Computed values

compound; space group; system; theory; remark; result
CaMg2Bi2; #164; p-type carriers; HSE06 with spin–orbit coupling; -; "thermoelectric power at room temperature and a carrier density of 1e+18 cm⁻³ 313 μV K⁻¹; thermoelectric power at room temperature and a carrier density of 1e+19 cm⁻³ 155 μV K⁻¹; thermoelectric power at room temperature and a carrier density of 1e+20 cm⁻³ 62 μV K⁻¹"
SnTa2O6; #12; electron carriers; r2SCAN with spin–orbit coupling; -; "thermoelectric power at room temperature and a carrier density of 1e+18 cm⁻³ -585 μV K⁻¹; thermoelectric power at room temperature and a carrier density of 1e+19 cm⁻³ -389 μV K⁻¹; thermoelectric power at room temperature and a carrier density of 1e+20 cm⁻³ -205 μV K⁻¹; thermoelectric power at room temperature and a carrier density of 1e+21 cm⁻³ -66 μV K⁻¹"
Li3NdSb2; #164; p-type carriers; HSE; -; "thermoelectric power at room temperature and a carrier density of 1e+18 cm⁻³ 40 μV K⁻¹; thermoelectric power at room temperature and a carrier density of 1e+19 cm⁻³ 154 μV K⁻¹; thermoelectric power at room temperature and a carrier density of 1e+20 cm⁻³ 50 μV K⁻¹"
Ag2In2SiSe6; #9; p-type carriers; HSE06 with spin–orbit coupling; -; "thermoelectric power at room temperature and a carrier density of 1e+18 cm⁻³ 506 μV K⁻¹; thermoelectric power at room temperature and a carrier density of 1e+19 cm⁻³ 312 μV K⁻¹; thermoelectric power at room temperature and a carrier density of 1e+20 cm⁻³ 152 μV K⁻¹; thermoelectric power at room temperature and a carrier density of 1e+21 cm⁻³ 68 μV K⁻¹"
MgGa2SnN4; #121; p-type carriers; HSE06 with spin–orbit coupling; -; "thermoelectric power at room temperature and a carrier density of 1e+18 cm⁻³ 634 μV K⁻¹; thermoelectric power at room temperature and a carrier density of 1e+19 cm⁻³ 436 μV K⁻¹; thermoelectric power at room temperature and a carrier density of 1e+20 cm⁻³ 248 μV K⁻¹; thermoelectric power at room temperature and a carrier density of 1e+21 cm⁻³ 95 μV K⁻¹"
Cd2Si2AsP3; C2; electrons; HSE06 with spin–orbit coupling; -; "thermoelectric power at room temperature and a carrier density of 1e+18 cm⁻³ -361 μV K⁻¹; thermoelectric power at room temperature and a carrier density of 1e+19 cm⁻³ -176 μV K⁻¹; thermoelectric power at room temperature and a carrier density of 1e+20 cm⁻³ -71 μV K⁻¹"
CdZn3Te4; P-43m; electrons; r2SCAN with spin–orbit coupling; -; "thermoelectric power at room temperature and a carrier density of 1e+18 cm⁻³ -218 μV K⁻¹; thermoelectric power at room temperature and a carrier density of 1e+19 cm⁻³ -74 μV K⁻¹; thermoelectric power at room temperature and a carrier density of 1e+20 cm⁻³ -26 μV K⁻¹"
defect chalcopyrite ZnGa2S4; I-4; holes; HSE06 with spin–orbit coupling; -; "thermoelectric power at room temperature and a carrier density of 1e+18 cm⁻³ 619 μV K⁻¹; thermoelectric power at room temperature and a carrier density of 1e+19 cm⁻³ 422 μV K⁻¹; thermoelectric power at room temperature and a carrier density of 1e+20 cm⁻³ 236 μV K⁻¹; thermoelectric power at room temperature and a carrier density of 1e+21 cm⁻³ 92 μV K⁻¹"
Na2Mg(SO3)2·2H2O; #2; electron carriers; r2SCAN with spin–orbit coupling; -; "thermoelectric power at room temperature and a carrier density of 1e+18 cm⁻³ -542 μV K⁻¹; thermoelectric power at room temperature and a carrier density of 1e+19 cm⁻³ -346 μV K⁻¹; thermoelectric power at room temperature and a carrier density of 1e+20 cm⁻³ -168 μV K⁻¹; thermoelectric power at room temperature and a carrier density of 1e+21 cm⁻³ -62 μV K⁻¹"
Sr3GaP3; #64; p-type carriers; HSE06 with spin–orbit coupling; -; "thermoelectric power at room temperature and a carrier density of 1e+18 cm⁻³ 489 μV K⁻¹; thermoelectric power at room temperature and a carrier density of 1e+19 cm⁻³ 298 μV K⁻¹; thermoelectric power at room temperature and a carrier density of 1e+20 cm⁻³ 146 μV K⁻¹; thermoelectric power at room temperature and a carrier density of 1e+21 cm⁻³ 53 μV K⁻¹"
KSn(SO4)F; P-1; electrons; r2SCAN with spin–orbit coupling; -; "thermoelectric power at room temperature and a carrier density of 1e+18 cm⁻³ -585 μV K⁻¹; thermoelectric power at room temperature and a carrier density of 1e+19 cm⁻³ -389 μV K⁻¹; thermoelectric power at room temperature and a carrier density of 1e+20 cm⁻³ -210 μV K⁻¹; thermoelectric power at room temperature and a carrier density of 1e+21 cm⁻³ -93 μV K⁻¹"
K3ZnH5; #140; electron carriers; HSE06 with spin–orbit coupling; -; "thermoelectric power at room temperature and a carrier density of 1e+18 cm⁻³ -566 μV K⁻¹; thermoelectric power at room temperature and a carrier density of 1e+19 cm⁻³ -369 μV K⁻¹; thermoelectric power at room temperature and a carrier density of 1e+20 cm⁻³ -180 μV K⁻¹; thermoelectric power at room temperature and a carrier density of 1e+21 cm⁻³ -52 μV K⁻¹"
RuSbP; Pmn21; holes; r2SCAN with spin–orbit coupling; The undoped crystal's own electrons and holes change the coefficient by 10 μV/K or more up to 10¹⁸ per cm³ at 300 K, up to 10²⁰ at 600 K and up to 10²⁰ at 900 K, and the second set's often at heavier doping and lower temperature too. Those values hang on the gap, and on giving electrons and holes the same relaxation time. r2SCAN usually makes a gap too narrow. HSE06 gives these bands a gap of 0.61 eV; "thermoelectric power at room temperature and a carrier density of 1e+18 cm⁻³ 369 μV K⁻¹; thermoelectric power at room temperature and a carrier density of 1e+19 cm⁻³ 329 μV K⁻¹; thermoelectric power at room temperature and a carrier density of 1e+20 cm⁻³ 155 μV K⁻¹; thermoelectric power at room temperature and a carrier density of 1e+21 cm⁻³ 62 μV K⁻¹"
Yb2CdSb2; #36; electron carriers; HSE06 with spin–orbit coupling; -; "thermoelectric power at room temperature and a carrier density of 1e+18 cm⁻³ -15 μV K⁻¹; thermoelectric power at room temperature and a carrier density of 1e+19 cm⁻³ -18 μV K⁻¹; thermoelectric power at room temperature and a carrier density of 1e+20 cm⁻³ -30 μV K⁻¹"
NaI; Fm-3m; electrons; r2SCAN with spin–orbit coupling; -; "thermoelectric power at room temperature and a carrier density of 1e+18 cm⁻³ -330 μV K⁻¹; thermoelectric power at room temperature and a carrier density of 1e+19 cm⁻³ -149 μV K⁻¹; thermoelectric power at room temperature and a carrier density of 1e+20 cm⁻³ -40 μV K⁻¹"
MgGeF6; #225; electron carriers; r2SCAN with spin–orbit coupling; -; "thermoelectric power at room temperature and a carrier density of 1e+18 cm⁻³ -428 μV K⁻¹; thermoelectric power at room temperature and a carrier density of 1e+19 cm⁻³ -235 μV K⁻¹; thermoelectric power at room temperature and a carrier density of 1e+20 cm⁻³ -81 μV K⁻¹"
ordered Hf0.5Ti0.5S2; #12; electron carriers; r2SCAN with spin–orbit coupling; The undoped crystal's own electrons and holes change the coefficient by 10 μV/K or more up to 10¹⁹ per cm³ at 600 K and up to 10²⁰ at 900 K, and the second set's often at heavier doping and lower temperature too. Those values, of which some even have their sign reversed, hang on the gap, and on giving electrons and holes the same relaxation time. r2SCAN usually makes a gap too narrow. HSE06 gives these bands a gap of 1.09 eV; "thermoelectric power at room temperature and a carrier density of 1e+18 cm⁻³ -562 μV K⁻¹; thermoelectric power at room temperature and a carrier density of 1e+19 cm⁻³ -368 μV K⁻¹; thermoelectric power at room temperature and a carrier density of 1e+20 cm⁻³ -200 μV K⁻¹; thermoelectric power at room temperature and a carrier density of 1e+21 cm⁻³ -80 μV K⁻¹"
CsK2Ho(PO4)2; #164; p-type carriers; r2SCAN with spin–orbit coupling; The holes are so heavy that they may hop rather than move in bands, which the calculation assumes; "thermoelectric power at room temperature and a carrier density of 1e+18 cm⁻³ 793 μV K⁻¹; thermoelectric power at room temperature and a carrier density of 1e+19 cm⁻³ 595 μV K⁻¹; thermoelectric power at room temperature and a carrier density of 1e+20 cm⁻³ 397 μV K⁻¹; thermoelectric power at room temperature and a carrier density of 1e+21 cm⁻³ 202 μV K⁻¹"
ordered BaTe0.5Se0.5; #59; electron carriers; HSE06 with spin–orbit coupling; -; "thermoelectric power at room temperature and a carrier density of 1e+18 cm⁻³ -486 μV K⁻¹; thermoelectric power at room temperature and a carrier density of 1e+19 cm⁻³ -292 μV K⁻¹; thermoelectric power at room temperature and a carrier density of 1e+20 cm⁻³ -120 μV K⁻¹; thermoelectric power at room temperature and a carrier density of 1e+21 cm⁻³ -30 μV K⁻¹"
Ag3CuS2; #88; electron carriers; HSE06 with spin–orbit coupling; -; "thermoelectric power at room temperature and a carrier density of 1e+18 cm⁻³ -401 μV K⁻¹; thermoelectric power at room temperature and a carrier density of 1e+19 cm⁻³ -220 μV K⁻¹; thermoelectric power at room temperature and a carrier density of 1e+20 cm⁻³ -118 μV K⁻¹; thermoelectric power at room temperature and a carrier density of 1e+21 cm⁻³ -30 μV K⁻¹"
CaMgSi2O6 diopside; -; electron carriers; HSE06 with spin–orbit coupling; -; "thermoelectric power at room temperature and a carrier density of 1e+18 cm⁻³ -389 μV K⁻¹; thermoelectric power at room temperature and a carrier density of 1e+19 cm⁻³ -199 μV K⁻¹; thermoelectric power at room temperature and a carrier density of 1e+20 cm⁻³ -62 μV K⁻¹"
Sr6GaN5; #193; p-type carriers; r2SCAN with spin–orbit coupling; The undoped crystal's own electrons and holes change the coefficient by 10 μV/K or more up to 10¹⁹ per cm³ at 600 K and up to 10²⁰ at 900 K, and the second set's often at heavier doping and lower temperature too. Those values, of which some even have their sign reversed, hang on the gap, and on giving electrons and holes the same relaxation time. r2SCAN usually makes a gap too narrow. HSE06 gives these bands a gap of 1.17 eV; "thermoelectric power at room temperature and a carrier density of 1e+18 cm⁻³ 603 μV K⁻¹; thermoelectric power at room temperature and a carrier density of 1e+19 cm⁻³ 405 μV K⁻¹; thermoelectric power at room temperature and a carrier density of 1e+20 cm⁻³ 215 μV K⁻¹; thermoelectric power at room temperature and a carrier density of 1e+21 cm⁻³ 73 μV K⁻¹"
LiNbO3-type MgSnO3; -; p-type carriers; r2SCAN with spin–orbit coupling; -; "thermoelectric power at room temperature and a carrier density of 1e+18 cm⁻³ 764 μV K⁻¹; thermoelectric power at room temperature and a carrier density of 1e+19 cm⁻³ 565 μV K⁻¹; thermoelectric power at room temperature and a carrier density of 1e+20 cm⁻³ 368 μV K⁻¹; thermoelectric power at room temperature and a carrier density of 1e+21 cm⁻³ 182 μV K⁻¹"
Ca2PtO4; #55; p-type carriers; r2SCAN with spin–orbit coupling; The undoped crystal's own electrons and holes change the coefficient by 10 μV/K or more up to 10¹⁸ per cm³ at 900 K, and the second set's often at heavier doping and lower temperature too. Those values hang on the gap, and on giving electrons and holes the same relaxation time. r2SCAN usually makes a gap too narrow. HSE06 gives these bands a gap of 2.85 eV; "thermoelectric power at room temperature and a carrier density of 1e+18 cm⁻³ 656 μV K⁻¹; thermoelectric power at room temperature and a carrier density of 1e+19 cm⁻³ 458 μV K⁻¹; thermoelectric power at room temperature and a carrier density of 1e+20 cm⁻³ 264 μV K⁻¹; thermoelectric power at room temperature and a carrier density of 1e+21 cm⁻³ 102 μV K⁻¹"
chalcopyrite-type ZnSnSb2; -; p-type carriers; r2SCAN with spin–orbit coupling; The undoped crystal's own electrons and holes change the coefficient by 10 μV/K or more up to 10¹⁸ per cm³ at 300 K, up to 10¹⁹ at 600 K and up to 10²⁰ at 900 K, and the second set's often at heavier doping and lower temperature too. Those values, of which some even have their sign reversed, hang on the gap, and on giving electrons and holes the same relaxation time. r2SCAN usually makes a gap too narrow; "thermoelectric power at room temperature and a carrier density of 1e+18 cm⁻³ 166 μV K⁻¹; thermoelectric power at room temperature and a carrier density of 1e+19 cm⁻³ 183 μV K⁻¹; thermoelectric power at room temperature and a carrier density of 1e+20 cm⁻³ 63 μV K⁻¹"
OsSbSe; #14; electron carriers; r2SCAN with spin–orbit coupling; The undoped crystal's own electrons and holes change the coefficient by 10 μV/K or more up to 10¹⁸ per cm³ at 900 K, and the second set's often at heavier doping and lower temperature too. Those values hang on the gap, and on giving electrons and holes the same relaxation time. r2SCAN usually makes a gap too narrow. HSE06 gives these bands a gap of 1.63 eV; "thermoelectric power at room temperature and a carrier density of 1e+18 cm⁻³ -659 μV K⁻¹; thermoelectric power at room temperature and a carrier density of 1e+19 cm⁻³ -462 μV K⁻¹; thermoelectric power at room temperature and a carrier density of 1e+20 cm⁻³ -283 μV K⁻¹; thermoelectric power at room temperature and a carrier density of 1e+21 cm⁻³ -143 μV K⁻¹"
Na3GaF6; P21/c; electrons; r2SCAN with spin–orbit coupling; -; "thermoelectric power at room temperature and a carrier density of 1e+18 cm⁻³ -422 μV K⁻¹; thermoelectric power at room temperature and a carrier density of 1e+19 cm⁻³ -230 μV K⁻¹; thermoelectric power at room temperature and a carrier density of 1e+20 cm⁻³ -77 μV K⁻¹"
SrYAgSe2S; #63; electron carriers; r2SCAN with spin–orbit coupling; -; "thermoelectric power at room temperature and a carrier density of 1e+18 cm⁻³ -449 μV K⁻¹; thermoelectric power at room temperature and a carrier density of 1e+19 cm⁻³ -256 μV K⁻¹; thermoelectric power at room temperature and a carrier density of 1e+20 cm⁻³ -98 μV K⁻¹; thermoelectric power at room temperature and a carrier density of 1e+21 cm⁻³ -30 μV K⁻¹"
CIPS (CuInP2S6); #9; electron carriers; HSE06 with spin–orbit coupling; -; "thermoelectric power at room temperature and a carrier density of 1e+18 cm⁻³ -369 μV K⁻¹; thermoelectric power at room temperature and a carrier density of 1e+19 cm⁻³ -182 μV K⁻¹; thermoelectric power at room temperature and a carrier density of 1e+20 cm⁻³ -56 μV K⁻¹; thermoelectric power at room temperature and a carrier density of 1e+21 cm⁻³ -34 μV K⁻¹"
Ba3Ir(CN)3; #176; p-type carriers; r2SCAN with spin–orbit coupling; The undoped crystal's own electrons and holes change the coefficient by 10 μV/K or more up to 10¹⁸ per cm³ at 600 K and up to 10¹⁹ at 900 K, and the second set's often at heavier doping and lower temperature too. Those values, of which some even have their sign reversed, hang on the gap, and on giving electrons and holes the same relaxation time. r2SCAN usually makes a gap too narrow. HSE06 gives these bands a gap of 1.15 eV; "thermoelectric power at room temperature and a carrier density of 1e+18 cm⁻³ 684 μV K⁻¹; thermoelectric power at room temperature and a carrier density of 1e+19 cm⁻³ 485 μV K⁻¹; thermoelectric power at room temperature and a carrier density of 1e+20 cm⁻³ 287 μV K⁻¹; thermoelectric power at room temperature and a carrier density of 1e+21 cm⁻³ 91 μV K⁻¹"
C10H26O6P2Sn; #2; p-type carriers; r2SCAN with spin–orbit coupling; -; "thermoelectric power at room temperature and a carrier density of 1e+18 cm⁻³ 655 μV K⁻¹; thermoelectric power at room temperature and a carrier density of 1e+19 cm⁻³ 456 μV K⁻¹; thermoelectric power at room temperature and a carrier density of 1e+20 cm⁻³ 259 μV K⁻¹; thermoelectric power at room temperature and a carrier density of 1e+21 cm⁻³ 77 μV K⁻¹"
antiperovskite Y3InC; -; p-type carriers; r2SCAN with spin–orbit coupling; The undoped crystal's own electrons and holes change the coefficient by 10 μV/K or more up to 10²⁰ per cm³ at 300 K, up to 10²⁰ at 600 K and up to 10²¹ at 900 K, and the second set's often at heavier doping and lower temperature too. Those values, of which some even have their sign reversed, hang on the overlap, and on giving electrons and holes the same relaxation time. r2SCAN can close a real gap. HSE06 gives these bands no gap; "thermoelectric power at room temperature and a carrier density of 1e+18 cm⁻³ -41 μV K⁻¹; thermoelectric power at room temperature and a carrier density of 1e+19 cm⁻³ -38 μV K⁻¹; thermoelectric power at room temperature and a carrier density of 1e+20 cm⁻³ 8 μV K⁻¹; thermoelectric power at room temperature and a carrier density of 1e+21 cm⁻³ 55 μV K⁻¹"